Computed values

HfPd2Bi [P4/mmm] by DFT-r2SCAN -> small-sphere absorption in water over the 400–700 nm range 14 μm²/μm³, small-sphere absorption in water over the 700–1350 nm range 4.8 μm²/μm³
Ba4SrBi3O12 [Im-3m] by DFT-r2SCAN -> small-sphere absorption in water over the 400–700 nm range 3.4 μm²/μm³, small-sphere absorption in water over the 700–1350 nm range 1.2 μm²/μm³
Sr2PtGa7 [P-4m2] by DFT-r2SCAN -> small-sphere absorption in water over the 400–700 nm range 14 μm²/μm³, small-sphere absorption in water over the 700–1350 nm range 6.3 μm²/μm³
Sr2Pd4Sb3 [Cmce] by DFT-r2SCAN -> small-sphere absorption in water over the 400–700 nm range 22 μm²/μm³, small-sphere absorption in water over the 700–1350 nm range 7.6 μm²/μm³
TaNbZn [Cmme] by DFT-r2SCAN -> small-sphere absorption in water over the 400–700 nm range 14 μm²/μm³, small-sphere absorption in water over the 700–1350 nm range 4.1 μm²/μm³
MnFeN2 [I-42d] by DFT-r2SCAN -> small-sphere absorption in water over the 400–700 nm range 15 μm²/μm³, small-sphere absorption in water over the 700–1350 nm range 7.7 μm²/μm³
NiGaAl4 [I41/amd] by DFT-r2SCAN -> small-sphere absorption in water over the 400–700 nm range 5.8 μm²/μm³, small-sphere absorption in water over the 700–1350 nm range 8.7 μm²/μm³
NdPtSb [P63mc] by DFT-r2SCAN -> small-sphere absorption in water over the 400–700 nm range 16 μm²/μm³, small-sphere absorption in water over the 700–1350 nm range 3.4 μm²/μm³
La6Ge2PTe3 [C2/m] by r2SCAN+rVV10 -> small-sphere absorption in water over the 400–700 nm range 12 μm²/μm³, small-sphere absorption in water over the 700–1350 nm range 6.3 μm²/μm³
Ca6Mg2Ir [Fm-3m] by DFT-r2SCAN -> small-sphere absorption in water over the 400–700 nm range 54 μm²/μm³, small-sphere absorption in water over the 700–1350 nm range 5.2 μm²/μm³